crystal  space group  theory  bulk modulus B<sub>0</sub> [GPa]  lab value
Na₃ScBr₆  #163  r2SCAN+rVV10  20  -
Ni<sub>2</sub>LaAsP  P4/nmm  r²SCAN  133  -
Cu2Au4Al  I4/mmm  r²SCAN  138  -
cubic AlSb  -  r²SCAN  56  bulk modulus = 59.3 GPa (sphalerite, 300 K, from elastic constants, ultrasonic wave propagation)
BaBe2(PO4)2  P-3m1  r²SCAN  96  -
Pd<sub>5</sub>SbAs  P4/mmm  r²SCAN  155  -
CsCd13  Fm-3c  r²SCAN  48  -
C<sub>10</sub>H<sub>12</sub>Br<sub>4</sub>N<sub>2</sub>Pb  C2/m  r2SCAN+rVV10  19  -
FeRe<sub>3</sub>B<sub>4</sub>  Pm  GGA-PBEsol  356  -
Mg<sub>6</sub>YbDy  P4/mmm  r²SCAN  39  -
SnHgBa  P6<sub>3</sub>/mmc  r²SCAN  36  -
Bi₂MgTiO₆  P1  r²SCAN  60  -
Lu<sub>3</sub>K<sub>3</sub>Se<sub>4</sub>S<sub>2</sub>  C2/m  GGA-PBEsol  42  -
Sn<sub>2</sub>ZnMgSr  P4/nmm  r²SCAN  48  -
BiSnCu  Fddd  PET-OMat-S (machine-learned potential)  57  -
VGaO<sub>4</sub>  I-4  PET-OMat-S (machine-learned potential)  13  -
CrTiMoO6  P42nm  r2SCAN+U  237  -
Ag<sub>2</sub>Co  I4/mmm  MACE-MPA-0 (machine-learned potential)  107  -
Ga<sub>2</sub>Al<sub>2</sub>As<sub>3</sub>Sb  Amm2  GGA-PBEsol  65  -
Ag<sub>4</sub>Mg<sub>6</sub>Y  P-6m2  r²SCAN  59  -
VTi<sub>2</sub>P<sub>3</sub>O<sub>14</sub>  R-3  r2SCAN+U  96  -
AlPt<sub>2</sub>Hf<sub>2</sub>Sb  I-42d  r²SCAN  151  -
Mo<sub>2</sub>V<sub>7</sub>  C2/m  GGA-PBEsol  213  -
Sn<sub>2</sub>SbAs<sub>3</sub>  Imm2  r2SCAN+rVV10  58  -
Ba<sub>4</sub>P<sub>2</sub>S  Fd-3m  r2SCAN+rVV10  30  -
SnGa<sub>4</sub>O<sub>8</sub>  C2/m  r²SCAN  165  -
Fe<sub>2</sub>AcRaO<sub>5</sub>  P4/mmm  r²SCAN  137  -
In<sub>4</sub>CdAs<sub>4</sub>Se  R3m  r2SCAN+rVV10  59  -
CoZnAg<sub>2</sub>F<sub>6</sub>  P2<sub>1</sub>/c  r2SCAN+U  100  -
ZrBi<sub>3</sub>Ag<sub>3</sub>S<sub>8</sub>  R-3m  r²SCAN  59  -
NbAgBa<sub>3</sub>S<sub>6</sub>  R-3c  r2SCAN+rVV10  54  -
Ga6ThTe8  P-3m1  r2SCAN+D4  22  -